Computed values

| Crystal | Functional | Remark | Result |
|---|---|---|---|
| amorphous SiO<sub>2</sub>-Li<sub>2</sub>O-B<sub>2</sub>O<sub>3</sub> (18.9 mol% Li<sub>2</sub>O and 6.9 mol% B<sub>2</sub>O<sub>3</sub>, balance SiO<sub>2</sub>) | r2SCAN+rVV10 | a learned potential made the glass | site-averaged B Born charge 2.18 e; site-averaged Li Born charge 1.06 e; site-averaged O Born charge -1.63 e; site-averaged Si Born charge 3.19 e |
| amorphous GeO<sub>2</sub>-In<sub>2</sub>O<sub>3</sub>-SnO<sub>2</sub>-ZnO (33.9 mol% SnO<sub>2</sub>, 17 mol% In<sub>2</sub>O<sub>3</sub> and 14 mol% ZnO, balance GeO<sub>2</sub>) | r2SCAN+rVV10 | a learned potential made the glass | site-averaged Ge Born charge 3.51 e; site-averaged In Born charge 3.32 e; site-averaged O Born charge -1.99 e; site-averaged Sn Born charge 3.99 e; site-averaged Zn Born charge 2.21 e |
| amorphous Si<sub>0.66</sub>Ca<sub>0.34</sub>O<sub>1.09</sub>N<sub>0.38</sub> | r2SCAN+rVV10 | a learned potential made the glass | site-averaged Ca Born charge 2.39 e; site-averaged N Born charge -2.17 e; site-averaged O Born charge -1.86 e; site-averaged Si Born charge 3.08 e |
| amorphous Ta<sub>2</sub>O<sub>5</sub>-Y<sub>2</sub>O<sub>3</sub>-Al<sub>2</sub>O<sub>3</sub> (22 mol% Y<sub>2</sub>O<sub>3</sub> and 19 mol% Al<sub>2</sub>O<sub>3</sub>, balance Ta<sub>2</sub>O<sub>5</sub>) | r2SCAN+rVV10 | a learned potential made the glass | site-averaged Al Born charge 3.09 e; site-averaged O Born charge -2.31 e; site-averaged Ta Born charge 5.67 e; site-averaged Y Born charge 4.06 e |